| Compound | Symmetry | System | lab value | Functional | Result |
|---|---|---|---|---|---|
| rhombohedral GaLaY$_{3}$Zn$_{3}$ | R$\bar{3}$m, No. 166 | R-3m order with 50% unlike pairs | - | DFT-HSE06 | computed band gap 0.00 eV |
| orthorhombic Ba$_{3}$P$_{4}$ | Fdd2, No. 43 | - | - | r2SCAN+rVV10 | vibrational free energy (50 K) 30 meV/atom; vibrational free energy (100 K) 25 meV/atom; vibrational free energy (200 K) 3 meV/atom; vibrational free energy (298 K) -29 meV/atom; vibrational free energy (600 K) -171 meV/atom; vibrational free energy (1000 K) -419 meV/atom |
| tetragonal AsCdOPr | P4/nmm, No. 129 | - | - | DFT-r2SCAN | electron density of states mass 0.48 m_e; effective density of conduction states at 300 K 8.3e+18 per cm³; distance to the next conduction band 0.04 eV; hole mass 0.47 m_e; hole density of states mass 1.9 m_e; effective density of valence states at 300 K 6.4e+19 per cm³ |
| rhombohedral Ge$_{2}$O$_{3}$ | R$\bar{3}$, No. 148 | - | - | r2SCAN and r2SCAN+rVV10 | static permittivity 10.0 |
| MoReGaC | P-3m1 | - | - | PET-OMat-S (machine-learned potential) | shear modulus (Hill average) 64.49 GPa; Young's modulus (Hill average) 173.2 GPa; elastic constant C11 237.9 GPa; elastic constant C12 113.0 GPa; elastic constant C13 184.0 GPa; elastic constant C33 307.2 GPa |
| YTiGe | I4/mmm | (101) surface, ending in half a plane of Y over Ti and, on the other side, ending in half a plane of Y over Ge | - | DFT-r2SCAN | mean surface energy 1.78 J/m²; mean tensile surface stress averaged over directions 1.2 N/m |
| orthorhombic Cl$_{5}$GdK$_{2}$ | Pnma, No. 62 | - | - | r2SCAN+rVV10 | energy above hull 0.0 meV/atom; cohesive energy 4.14 eV/atom; density 3.27 g/cm³ |
| Nb3B2 | P4/mbm | - | band gap 0 eV (metallic, no gap) | OFR2 | computed band gap 0.00 eV |
| hexagonal CaGa$_{2}$P$_{2}$ | P6$_{3}$/mmc, No. 194 | S-on-P substitution | - | r2SCAN with HSE06 band edges | transition level above valence band (+1/0) 0.57 eV; transition level below conduction band (+1/0) 0.19 eV; transition level above valence band (0/-1) 0.72 eV; transition level below conduction band (0/-1) 0.04 eV |
| CaSc2O4 | Fd-3m | Sc vacancy | - | r2SCAN with HSE06 band edges | zero phonon line (electron capture at charge -2) 3.67 eV; relaxation energy (electron capture at charge -2) 1.13 eV; mean phonon energy (electron capture at charge -2) 55 meV; lower bound on the Huang Rhys factor (electron capture at charge -2) 20.5; classical barrier to nonradiative capture (electron capture at charge -2) 1.43 eV; emission peak if radiative (electron capture at charge -2) 2.54 eV |
| monoclinic Cs$_{2}$SSe$_{2}$Sn | C2/m, No. 12 | - | - | r2SCAN+rVV10 | volume 38.3 Å³ per atom |
| rhombohedral boron monoselenide | R$\bar{3}$m, No. 166 | at 1 GPa | - | r2SCAN+D3(BJ) | hole mass (harmonic mean over directions) 0.503 m_e |
| monoclinic manganous carbonate | P2/c, No. 13 | - | MnCO3 (calcite type, R-3c): refractive index 1.738 (geometric mean of ordinary (twice) and extraordinary indices); MnCO3 (rhodochrosite, R-3c): size of the birefringence 0.218 (at 589 nm) | DFT-HSE06 | electronic permittivity 2.99; refractive index 1.73; birefringence 0.215; reflectance below the gap 0.071; electronic polarisability 5.10 Å³ per formula unit |
| monoclinic Dy$_{2}$PmS$_{6}$Tl$_{3}$ | C2/m, No. 12 | - | - | r2SCAN+rVV10 | hole mass (normal to the ab plane) 0.21 m_e; hole mass (along a) 0.57 m_e; hole mass (along b) 0.57 m_e |
| ZrTiNi2Ge2 | R3m | - | - | DFT-HSE06 | volume 15.7 Å³ per atom |
| MoGeSi | P4/mmm | (110) surface, 9.2 Å film | - | PET-OMat-S (machine-learned potential) | surface energy 1.66 J/m² |
| tetragonal FrLiO$_{4}$W | I$\bar{4}$, No. 82 | - | - | r2SCAN+U | field gradient Vzz (Fr) 0.57 ×10²¹ V/m²; field gradient's asymmetry (Fr) 0.00; field gradient Vzz (Li) 0.02 ×10²¹ V/m²; field gradient's asymmetry (Li) 0.00; quadrupole coupling size (Li) 0.019 MHz; highest NQR line (Li) 0.010 MHz |
| BaFe4As4 | Pmm2 | double counting: fixed, bands: r2scan, kelvin: 600 | - | r2SCAN+DMFT at 600 K with a fixed double counting, paramagnetic | paramagnet's gap by DMFT 0.0 eV; paramagnet's largest lasting local moment along one axis by DMFT 1.46 μB; largest instantaneous local moment along one axis by DMFT 2.23 μB |
| monoclinic GdHOSe | P2$_{1}$/m, No. 11 | - | - | DFT-HSE06 | computed band gap 3.12 eV |
| monoclinic Ag$_{2}$Br$_{8}$NaOs | P2/m, No. 10 | - | - | r2SCAN+rVV10 | largest spin moment within a sphere 1.32 μB |
| monoclinic Mo$_{5}$Ti | C2/m, No. 12 | - | - | DFT-PBEsol | density of states within about 0.2 eV of the Fermi level 0.546 states/eV per atom; Drude plasma energy (mean over directions) 6.508 eV; resistivity times mean free path, ρλ (mean over directions) 8.350 10⁻¹⁶ Ω m² |
| tetragonal Au$_{4}$PdZn$_{3}$ | I4/mmm, No. 139 | - | - | DFT-r2SCAN | plasma frequency 6.95 eV; rms Fermi velocity 10.8 ×10⁵ m/s; resistivity times mean free path 11.6 ×10⁻¹⁶ Ω m²; lowest plasma frequency 5.79 eV; highest plasma frequency 7.46 eV; resistivity times mean free path along best axis 10.1 ×10⁻¹⁶ Ω m² |
| trigonal Hg$_{4}$Mg$_{2}$Se$_{5}$Te | P3m1, No. 156 | - | - | vdW-DF | volume 31.3 Å³ per atom |
| tetragonal Ge$_{5}$PY$_{8}$ | I$\bar{4}$, No. 82 | - | - | DFT-r2SCAN | mean interband ε2 from 800 to 2500 nm 20 |
| rhombohedral barium hexafluorostannate | R$\bar{3}$, No. 148 | at 300 K | - | DFT-r2SCAN | lattice thermal conductivity 2.0 W/(m K); isotopically pure lattice thermal conductivity 2.0 W/(m K); lattice thermal conductivity in 100 nm grains 1.8 W/(m K); lattice thermal diffusivity 0.81 mm²/s; isochoric heat capacity 2.42 MJ/(m³ K); heat capacity weighted anharmonic linewidth percent of frequency 3.8 |
| europium stannate pyrochlore | - | - | - | r2SCAN and HSE06 | electronic permittivity 4.02; ionic permittivity 9.84; refractive index 2.01; birefringence 0.000; reflectance below the gap 0.112; electronic polarisability 17.4 Å³ per formula unit |
| orthorhombic Be$_{2}$N$_{3}$P | Cmc2$_{1}$, No. 36 | - | - | DFT-r2SCAN | strongest infrared line 726 cm-1; strongest infrared line's intensity 1626 km/mol; total infrared intensity 6970 km/mol; highest polar longitudinal frequency 1199 cm-1 |
| orthorhombic AsHLaPSi(010) surface | Pca2$_{1}$, No. 29 | - | - | DFT-r2SCAN | surface energy 0.92 J/m² |
| tetragonal C$_{4}$H$_{6}$HgN$_{8}$ | I4$_{1}$/a, No. 88 | - | - | r2SCAN+rVV10 | mean Bader basin volume (Hg) 23.6 Å³; mean Bader basin volume (C) 8.3 Å³; mean Bader basin volume (N) 13.4 Å³; mean Bader basin volume (H) 6.5 Å³ |
| α-zirconium(II) iodide | P2$_{1}$/m, No. 11 | - | - | HSE06+SOC | undoped carriers of each sign (600 K) 4.9e+17 per cm³; undoped carriers of each sign (900 K) 7.9e+18 per cm³ |
| cubic MnRh$_{2}$Se$_{4}$ | Fd$\bar{3}$m, No. 227 | - | - | r2SCAN+SOC | orbital moments (spins along a, Mn) 0.016 μB |
| tetragonal Mn$_{2}$RhTa$_{3}$ | P4/mmm, No. 123 | - | - | DFT-r2SCAN | volume 14.7 Å³ per atom |